Computed values

Hf3Zr5C4S2O2 (space group Pm) | GGA-PBEsol | density of states within about 0.4 eV of the Fermi level 0.287 states/eV per atom
Cs2NbI2Br4 (space group I4/mmm) | r2SCAN+rVV10 (remark: without LO-TO splitting) | highest zone-center phonon 228 cm⁻¹
BiInSeS2 (space group P21/m) | r2SCAN+rVV10 | gap slope with pressure -53.3 meV/GPa | calculated gap slope with log volume 1.83 eV | calculated least direct gap slope with log volume 2.25 eV | hydrostatic bulk modulus 34.3 GPa
ordered Mo0.75W0.25 (space group Pm-3n) | BLYP | density of states within about 0.2 eV of the Fermi level 0.567 states/eV per atom
C7H7BO3 (space group Cc) | r2SCAN+rVV10 | energy above hull 208 meV/atom | cohesive energy 5.23 eV/atom | density 1.53 g/cm³
TiTaNb2 (space group F-43m) | BEEF-vdW | bulk modulus 161 GPa
Na2MnNpSe4 (space group P2/m) | r²SCAN | magnetic moment 0.0 μB per atom
Zn2Ti2O5 (space group C2/m) | r2SCAN+U | formation energy -2.5 eV per atom
In5N2PAs2 (space group R3m), +0.8% biaxial strain in the (0001) plane | PET-OMAD-S (machine-learned potential) | energy relative to the unstrained cell 1.147 meV/atom | mean in-plane stress, positive in tension 1.025 GPa
Sc2Ir2O7 (space group Fd-3m) | r²SCAN | reflectance (450 nm) 21 % | reflectance (550 nm) 16 % | reflectance (633 nm) 14 % | reflectance (650 nm) 13 %
AgAu2GeTe4 (space group I-42m) | r2SCAN+rVV10 | states at Fermi level with spin-orbit coupling 0.50 per eV per atom
TiV2Fe (space group Immm) | r²SCAN | resistivity times mean free path along worst axis 15.3 ×10⁻¹⁶ Ω m²
Sr4CaSi2 (space group C2/m) | r²SCAN | formation energy -0.4 eV per atom
Ca2CoIrO6 (space group P21/c) | r2SCAN+U | shear modulus 65.4 GPa | Young's modulus 171 GPa | Poisson ratio 0.31 | density 6.18 g/cm³ | hydrostatic bulk modulus 151 GPa | universal anisotropy index 0.13
AuCrS4 (space group P2/m) | r²SCAN | bulk modulus 53 GPa
K2YSbSe4 (space group P2/m) | r2SCAN+rVV10 | electrons per atom (filled shells, Se 4p) 4.8 | band centre from the valence band top (filled shells, Se 4p) -1.99 eV
Ta4V2N3 (space group C2/m) | r²SCAN | volume 12 Å³ per atom
gallium(III) telluride (Ga2Te3) (space group Cc), substitutional Mg impurity at the Ga site, at (0, 0.09, 0) on Wyckoff site 4a, growth optimized to form this defect | r2SCAN+rVV10 with HSE06 band edges | formation energy with Fermi level at valence band top (charge 0) 0.82 eV | formation energy with Fermi level at valence band top (charge -1) 0.84 eV
γ′-V2O5 (space group Pnma) | r²SCAN | gap slope with pressure -17.9 meV/GPa | calculated gap slope with log volume 0.36 eV | calculated least direct gap slope with log volume -0.13 eV | hydrostatic bulk modulus 20.2 GPa; vs observed: V2O5 (Pmmn): bulk modulus 50 GPa
Zr2TiNi4P4 (space group Pm) | r²SCAN | absorption of a small sphere in water (400 to 700 nm) 14 μm²/μm³ | absorption of a small sphere in water (700 to 1350 nm) 4.1 μm²/μm³
NaTlTiCl6 (space group P312) | r2SCAN+rVV10 | field gradient Vzz (Ti) -0.21 ×10²¹ V/m² | field gradient's asymmetry (Ti) 0.00 | quadrupole coupling size (Ti) 1.23 MHz | highest NQR line (Ti) 0.264 MHz | field gradient Vzz (Cl) 9.20 ×10²¹ V/m² | field gradient's asymmetry (Cl) 0.21
Mg2CdZnO4 (space group I-42m), substitutional Li impurity at the Mg site, at the allowed chemical potentials that minimize its formation energy | r2SCAN with HSE06 band edges (remark: further charges may be stable) | formation energy with Fermi level in mid gap 1.04 eV
La2MgZrO6 (space group P21/c) | HSE | calculated band gap 5.9 eV
Ni2FeAsO6 (space group R3) | r2SCAN+U | vibrational free energy (50 K) 72 meV/atom | vibrational free energy (100 K) 72 meV/atom | vibrational free energy (200 K) 65 meV/atom | vibrational free energy (298 K) 52 meV/atom | vibrational free energy (600 K) -22 meV/atom | vibrational free energy (1000 K) -176 meV/atom